r2SCAN gives CoPd3Be4 (Im-3m) (ISPIN = 1) an enthalpy of formation of -0.47 eV per atom. PBEsol+U predicts that SrCaV2O6 (Pmc2_1) (remark: without LO-TO splitting) has a highest-frequency Γ mode without LO–TO splitting of 774 cm⁻¹.